DFT results

crystal, symmetry, method, result
trigonal La2Au4SnSb, "P-3m1, #164", DFT-r2SCAN, energy above hull 21 meV/atom; cohesive energy 4.24 eV/atom; states at Fermi level 0.36 per eV per atom; unenhanced Sommerfeld coefficient 6.80 mJ/(mol K²); density 11.2 g/cm³; formation energy with spin-orbit coupling -0.825 eV/atom
tetragonal Sc2MoCr, "P4mm, #99", DFT-r2SCAN, energy above hull 184 meV/atom; cohesive energy 4.11 eV/atom; states at Fermi level 0.84 per eV per atom; unenhanced Sommerfeld coefficient 7.92 mJ/(mol K²); density 5.28 g/cm³
tetragonal La8Ir5Ag, "I-4, #82", DFT-r2SCAN, energy above hull 9 meV/atom; cohesive energy 5.69 eV/atom; states at Fermi level 0.27 per eV per atom; unenhanced Sommerfeld coefficient 9.0 mJ/(mol K²); density 9.67 g/cm³; formation energy with spin-orbit coupling -0.664 eV/atom
monoclinic Ag4Au3Sn2, "C2/m, #12", DFT-r2SCAN, energy above hull 63 meV/atom; cohesive energy 3.16 eV/atom; states at Fermi level 0.30 per eV per atom; unenhanced Sommerfeld coefficient 6.39 mJ/(mol K²); density 12.42 g/cm³; formation energy with spin-orbit coupling -0.018 eV/atom
YSc3Cu2, Pmc21, DFT-r2SCAN, energy above hull 62 meV/atom; cohesive energy 4.13 eV/atom; states at Fermi level 0.87 per eV per atom; unenhanced Sommerfeld coefficient 12.36 mJ/(mol K²); density 4.53 g/cm³
monoclinic CuRhTe4, "P2/m, #10", r2SCAN+rVV10, energy above hull 9 meV/atom; cohesive energy 3.59 eV/atom; states at Fermi level 0.33 per eV per atom; unenhanced Sommerfeld coefficient 4.68 mJ/(mol K²); density 7.54 g/cm³; formation energy with spin-orbit coupling -0.262 eV/atom
Sc3Ti5N8, R-3m, DFT-r2SCAN, energy above hull 8 meV/atom; cohesive energy 6.64 eV/atom; states at Fermi level 0.36 per eV per atom; unenhanced Sommerfeld coefficient 13.4 mJ/(mol K²); density 5.01 g/cm³
rhombohedral Cu4GaP10, "R3m, #160", DFT-r2SCAN, energy above hull 64 meV/atom; cohesive energy 3.63 eV/atom; states at Fermi level 0.29 per eV per atom; unenhanced Sommerfeld coefficient 10.3 mJ/(mol K²); density 4.16 g/cm³